First-principles data

* LiCa₃Y₄Ir₁₆ [P4̄3m]: r²SCAN unit cell volume (24 atoms) 421.9 Å³
* Pb₂Ge₃HgTe₆ [C2/m]: GGA-PBEsol unit cell volume (24 atoms) 682.2 Å³
* KCuBi₂O₂S₂ [P4̄m2]: r²SCAN+D3(BJ) unit cell volume (8 atoms) 147.4 Å³
* Pb₂Zn₅S₅Te₂ [R3m]: HSE unit cell volume (hexagonal axes) 1107 Å³, number of formula units Z 3